Simulation summary

Task: estimate the PBEsol result for Ru₄RhPt [P6̄m2, #187].
Answer: lowest optical phonon at the zone centre (negative if imaginary) 72.19 cm⁻¹, resistivity from phonons at 300 K (in the basal plane) 10.15 μΩ cm, resistivity from phonons at 300 K (along c) 15.16 μΩ cm, electron-phonon coupling constant λ 0.492 and electrons' mean free path at 300 K 5.248 nm

Task: estimate the r2SCAN result for Al₂Si₂O₇ [C2/m, #12] (remark: doubtful: two programs disagree under PBEsol).
Answer: lowest optical phonon at the zone centre (negative if imaginary) 62.61 cm⁻¹

Q: What does PET-OMAD-S (machine-learned potential) give for LaY₂NC₂ [P3̄m1, #164] (-1% (0001) biaxial strain)?
A: The lowest optical phonon at the zone centre (negative if imaginary) is 78.16 cm⁻¹.

Q: What does r2SCAN+D3(BJ) give for LuHTeSe [Pm, #6] (at the lattice parameters of YHTeSe)?
A: The lowest optical phonon at the zone centre (negative if imaginary) is 30.53 cm⁻¹.